Task: estimate the AM05 result for CsBrF₂ (R3̄m).
Answer: unit cell volume (hexagonal axes) 299.0 Å³ and number of formula units Z 3

Task: estimate the hybrid DFT (HSE06) result for La₄CoSb₂ (Cmmm).
Answer: unit cell volume 414.1 Å³ and number of atoms in the cell 14

Task: estimate the N12 result for Ba₄O₃ (P4̄3m).
Answer: unit cell volume (Z = 1) 217.5 Å³

Q: What does r2SCAN+rVV10+SOC give for PbHg₂ZnTe₄ (Pmm2)?
A: The unit cell volume is 281.6 Å³ and the number of atoms in the cell is 8.

Q: What does r2SCAN+U give for Ca2VO3 (C2/m)?
A: The unit cell volume is 295.2 Å³ and the number of atoms in the cell is 24.

Q: What does PET-OMAD-S (machine-learned potential) give for Mg₈Ag₆AlGa (I4/mmm)?
A: The unit cell volume (32 atoms) is 573.2 Å³.

Task: estimate the r2SCAN+rVV10 result for Hf₆HgPb₂ (P6̄2m).
Answer: unit cell volume (9 atoms) 199.3 Å³ and volume per atom 22.14 Å³

Task: estimate the DFT (r2SCAN) result for Y₅Au (C2/m).
Answer: unit cell volume 361.7 Å³, number of formula units Z 2 and volume per atom 30.14 Å³